First-principles data

When YScAl2 (space group P4/mmm) is calculated with r2SCAN, the unscreened Drude ħω_p is 3.69 eV, the energy of the lowest plasmon mode is 14.08 eV, the percentage of solar radiation absorbed by an opaque slab is 43 %, the visible light transmission (VLT) through a 10 nm film is 17 %, the spectral width of the indefinite-permittivity range is 0.00 eV and the average interband contribution to Im(ε) in the 800–2500 nm range is 21.

When Mg2ZrCo (space group P4mm) is calculated with r2SCAN, the unscreened Drude ħω_p is 3.62 eV, the energy of the lowest plasmon mode is 13.01 eV, the percentage of solar radiation absorbed by an opaque slab is 43 %, the visible light transmission (VLT) through a 10 nm film is 23 % and the average interband contribution to Im(ε) in the 800–2500 nm range is 32.

We ran r2SCAN on BaFeSi3 (space group I4mm) and found that its unscreened Drude ħω_p is 4.09 eV, its lowest bare plasma energy over all polarisations is 2.91 eV, its energy of the lowest plasmon mode is 14.13 eV, its percentage of solar radiation absorbed by an opaque slab is 44 %, its visible light transmission (VLT) through a 10 nm film is 29 % and its spectral width of the indefinite-permittivity range is 0.00 eV.

We ran r2SCAN on TaFe2Zn (space group Fm-3m) and found that its unscreened Drude ħω_p is 3.40 eV, its energy of the lowest plasmon mode is 16.43 eV, its percentage of solar radiation absorbed by an opaque slab is 44 %, its visible light transmission (VLT) through a 10 nm film is 26 % and its average interband contribution to Im(ε) in the 800–2500 nm range is 38.

When L21 Rh2FeSn is calculated with r2SCAN, the unscreened Drude ħω_p is 1.44 eV, the energy of the lowest plasmon mode is 14.08 eV, the percentage of solar radiation absorbed by an opaque slab is 46 %, the visible light transmission (VLT) through a 10 nm film is 20 % and the average interband contribution to Im(ε) in the 800–2500 nm range is 29.

When La6IrAg5 (space group Cmmm) is calculated with r2SCAN, the unscreened Drude ħω_p is 3.51 eV, the lowest bare plasma energy over all polarisations is 3.04 eV, the energy of the lowest plasmon mode is 10.84 eV, the percentage of solar radiation absorbed by an opaque slab is 42 %, the visible light transmission (VLT) through a 10 nm film is 28 % and the spectral width of the indefinite-permittivity range is 0.00 eV.

When TiVW (space group P4/nmm) is calculated with r2SCAN, the unscreened Drude ħω_p is 4.92 eV, the lowest bare plasma energy over all polarisations is 2.26 eV, the energy of the lowest plasmon mode is 15.30 eV, the −Re(ε)/Im(ε) at a wavelength of 633 nm is 0.10, the percentage of solar radiation absorbed by an opaque slab is 37 % and the visible light transmission (VLT) through a 10 nm film is 21 %.

We ran r2SCAN on CaY2Ag (space group P4mm) and found that its unscreened Drude ħω_p is 2.67 eV, its lowest bare plasma energy over all polarisations is 1.34 eV, its energy of the lowest plasmon mode is 11.05 eV, its −Re(ε)/Im(ε) at a wavelength of 633 nm is 0.29, its percentage of solar radiation absorbed by an opaque slab is 43 % and its visible light transmission (VLT) through a 10 nm film is 34 %.

When Y3Ni2Si4 (space group C2/m) is calculated with r2SCAN, the unscreened Drude ħω_p is 3.15 eV, the lowest bare plasma energy over all polarisations is 2.38 eV, the energy of the lowest plasmon mode is 16.16 eV, the percentage of solar radiation absorbed by an opaque slab is 49 %, the visible light transmission (VLT) through a 10 nm film is 30 % and the spectral width of the indefinite-permittivity range is 0.00 eV.

When tungsten digermanide (space group Pnma) is calculated with r2SCAN, the unscreened Drude ħω_p is 1.67 eV, the lowest bare plasma energy over all polarisations is 1.52 eV, the energy of the lowest plasmon mode is 20.50 eV, the percentage of solar radiation absorbed by an opaque slab is 55 %, the visible light transmission (VLT) through a 10 nm film is 24 % and the spectral width of the indefinite-permittivity range is 0.00 eV.

When cubic spinel CuRh2O4 is calculated with r2SCAN+U, the unscreened Drude ħω_p is 1.84 eV, the energy of the lowest plasmon mode is 8.48 eV, the percentage of solar radiation absorbed by an opaque slab is 73 %, the visible light transmission (VLT) through a 10 nm film is 61 % and the average interband contribution to Im(ε) in the 800–2500 nm range is 4.6.

When Mg2AgAu5 (space group Pbam) is calculated with r2SCAN, the unscreened Drude ħω_p is 7.36 eV, the lowest bare plasma energy over all polarisations is 7.26 eV, the −Re(ε)/Im(ε) at a wavelength of 633 nm is 1.8, the percentage of solar radiation absorbed by an opaque slab is 19 %, the visible light transmission (VLT) through a 10 nm film is 40 % and the spectral width of the indefinite-permittivity range is 0.00 eV.

We ran r2SCAN on La3Rh7Sn2 (space group R-3m) and found that its unscreened Drude ħω_p is 2.58 eV, its lowest bare plasma energy over all polarisations is 2.40 eV, its energy of the lowest plasmon mode is 10.75 eV, its −Re(ε)/Im(ε) at a wavelength of 633 nm is 0.19, its percentage of solar radiation absorbed by an opaque slab is 38 % and its visible light transmission (VLT) through a 10 nm film is 21 %.

When Mg4Rh7P6 (space group Im-3m) is calculated with r2SCAN, the unscreened Drude ħω_p is 2.45 eV, the energy of the lowest plasmon mode is 20.35 eV, the percentage of solar radiation absorbed by an opaque slab is 48 %, the visible light transmission (VLT) through a 10 nm film is 20 % and the average interband contribution to Im(ε) in the 800–2500 nm range is 21.

When TiNb2Se6 (space group C2/m) is calculated with r2SCAN+rVV10, the unscreened Drude ħω_p is 3.38 eV, the lowest bare plasma energy over all polarisations is 1.47 eV, the energy of the lowest plasmon mode is 20.41 eV, the percentage of solar radiation absorbed by an opaque slab is 57 %, the visible light transmission (VLT) through a 10 nm film is 60 % and the spectral width of the indefinite-permittivity range is 0.16 eV.

We ran r2SCAN on Zr4NiSi (space group I422) and found that its unscreened Drude ħω_p is 2.90 eV, its lowest bare plasma energy over all polarisations is 2.72 eV, its energy of the lowest plasmon mode is 17.02 eV, its −Re(ε)/Im(ε) at a wavelength of 633 nm is 0.39, its percentage of solar radiation absorbed by an opaque slab is 38 % and its visible light transmission (VLT) through a 10 nm film is 27 %.